Task: estimate the HSE result for electron transport in ErTlS₂ [R3̄m].
Answer: highest power factor over relaxation time (300 K) 13 ×10¹⁰ W/(m K² s), highest power factor over relaxation time (600 K) 36 ×10¹⁰ W/(m K² s) and highest power factor over relaxation time (900 K) 64 ×10¹⁰ W/(m K² s)

Task: estimate the HSE06+BSE result for C₈H₆Se₂ [P2₁/c] (pressurized to 1 GPa).
Answer: binding energy of the lowest direct exciton 0.745 eV and energy of the lowest bright exciton 2.558 eV

Q: What does PET-OMat-S (machine-learned potential) give for a substitutional Be impurity at the Al site (Be_Al) (next to 4 As) in ordered In₀.₂₅Al₀.₇₅As₀.₇₅Sb₀.₂₅ [Pm] (1 in every 12 substituted)?
A: The substitution energy is 0.88 eV.

Task: estimate the HSE result for a random alloy of MgSe0.889S0.111 [F-43m].
Answer: computed band gap 3.71 eV

Q: What does r²SCAN give for La on Zr's site next to N on O's site in monoclinic ZrO2 [P21/c] (remark: the host may rearrange around La_Zr–N_O(+6); La_Zr–N_O(+6) may not be converged; the host may rearrange around La_Zr–N_O(+5); La_Zr–N_O(+5) may not be converged)?
A: The transition level above valence band (+6/+5) is -0.42 eV.

Task: estimate the HSE result for AuGeAs2 [C2/m] (-0.75% biaxial strain in the (010) plane) (remark: without LO-TO splitting).
Answer: highest zone-center phonon 260 cm⁻¹

Q: What does HSE give for BaAg2GeSe3S [Cm]?
A: The electronic permittivity is 6.42, the refractive index is 2.53, the birefringence is 0.251, the reflectance below the gap is 0.188 and the electronic polarisability is 31.3 Å³ per formula unit.

Q: What does r2SCAN+rVV10 with HSE06 band edges give for a vacancy on the La sublattice (V_La) in AgLaBaSe₂S [Cmcm] (remark: further charges may be stable)?
A: The unpaired electrons (charge +3) is 0.00, the unpaired electrons (charge +1) is 0.00, the unpaired electrons (charge -1) is 0.00, the unpaired electrons (charge -2) is 1 and the unpaired electrons (charge -3) is 0.00.